DFT results

Co2PdPtSi2 in P4mm was studied in DFT-HSE06, where its bulk modulus B equals 228 GPa.
YBCO-247 (Ba4Y2Cu7O15) was studied in DFT-r2SCAN, where its bulk modulus B equals 122 GPa.
Al8Fe3Mn in C222 was studied in DFT-r2SCAN, where its bulk modulus B equals 109 GPa.
F2OTa in P4/mmm was studied in MACE-MPA-0 (machine-learned potential), where its bulk modulus B equals 114 GPa.